Compound, Symmetry, System, Functional, Workfunction [eV]
PdNb2Se6, -, "sheet, on the lattice of PdNb2S6", r2SCAN+rVV10, 5.25
(100) HfSi24Ta11 surface, "C2, #5", -, r2SCAN meta-GGA, 3.96